{"compound": "gamma-copper(I) bromide", "method": "PBEsol, with HSE06's band energies", "momentum relaxation time of holes [fs]": 18, "hole mobility from full matrix elements, along the best axis [cm²/(V s)]": 28, "size of the Seebeck coefficient with 10¹⁸ holes per cm³, by that model [μV/K]": 550, "holes' density-of-states mass on HSE06's bands [mₑ]": 1.70, "weighted electron mobility, the mobility times the density-of-states mass to the power 3/2 [cm²/(V s)]": 25, "weighted hole mobility, the mobility times the density-of-states mass to the power 3/2 [cm²/(V s)]": 61}